Calculated properties

- AgAu7 in No. 225: PET-OMat-S (machine-learned potential) cell volume V (32 atoms) 573.4 Å³, volume per atom 17.92 Å³
- Ni3IrFe2B6 in No. 38: SevenNet-0 (machine-learned potential) (remark: doubtful: it relaxed to a cell whose proportions differ from the given one's by over 8%) unit-cell volume 202.9 Å³, number of formula units Z 2, volume per atom 8.453 Å³
- HgCdAs4 in Pc: r2SCAN+rVV10 volume of the unit cell 323.9 Å³, number of formula units Z 2
- spinel Cr2CoO4 in No. 227: r²SCAN volume of the conventional unit cell (56 atoms) 575.1 Å³
- WO3 in P21/m: rev-vdW-DF2 cell volume (Z = 2) 101.9 Å³
- NaHClBr in No. 8: GGA-PBEsol unit cell volume (Z = 2) 204.5 Å³
- MoNb in No. 65: PET-OMAD-S (machine-learned potential) cell volume V (4 atoms) 65.24 Å³, volume per atom 16.31 Å³
- LiMn2F6 in P42nm: r2SCAN+U unit cell volume (18 atoms) 212.6 Å³, volume per atom 11.81 Å³
- Zr10Ge7 in No. 162: GGA-PBEsol unit cell volume 322.9 Å³, number of atoms in the cell 17, volume per atom 18.99 Å³
- Zn2Cd3SSe4 in No. 160: GGA-PBEsol cell volume (hexagonal axes) 751.8 Å³, number of formula units Z 3
- Al6TeO12 in No. 163: HSE unit cell volume 336.3 Å³, number of atoms in the cell 38, volume per atom 8.850 Å³
- Cs2H4AsPO8 in C2: r²SCAN unit cell volume (Z = 2) 490.5 Å³